{"compound": "KH3PO3F", "space_group": "P21/c", "method": "r2SCAN", "strongest infrared line [cm-1]": 2816, "strongest infrared line's intensity [km/mol]": 2921, "total infrared intensity [km/mol]": 10438, "highest polar longitudinal frequency [cm-1]": 2927}
{"compound": "Y4MgMn3O12", "space_group": "P-1", "method": "r2SCAN+U and HSE06", "strongest infrared line [cm-1]": 449, "strongest infrared line's intensity [km/mol]": 2287, "total infrared intensity [km/mol]": 17888, "highest polar longitudinal frequency [cm-1]": 718}
{"compound": "Ba₃BiP", "space_group": "Pnma, No. 62", "method": "r2SCAN+rVV10 and r2SCAN", "strongest infrared line [cm-1]": 181, "strongest infrared line's intensity [km/mol]": 458, "total infrared intensity [km/mol]": 1736, "highest polar longitudinal frequency [cm-1]": 244}
{"compound": "FeSn(PO₄)₂", "space_group": "P2₁/m, No. 11", "method": "r2SCAN+U and HSE06", "strongest infrared line [cm-1]": 892, "strongest infrared line's intensity [km/mol]": 1715, "total infrared intensity [km/mol]": 8618, "highest polar longitudinal frequency [cm-1]": 1277}
{"compound": "Ag₂P₂O₇", "space_group": "C2/c, No. 15", "method": "r2SCAN and HSE06", "strongest infrared line [cm-1]": 1023, "strongest infrared line's intensity [km/mol]": 1991, "total infrared intensity [km/mol]": 9883, "highest polar longitudinal frequency [cm-1]": 1208}
{"compound": "quadruple perovskite PrCu₃Fe₄O₁₂", "method": "r2SCAN+U and HSE06", "strongest infrared line [cm-1]": 479, "strongest infrared line's intensity [km/mol]": 11247, "total infrared intensity [km/mol]": 19344, "highest polar longitudinal frequency [cm-1]": 645}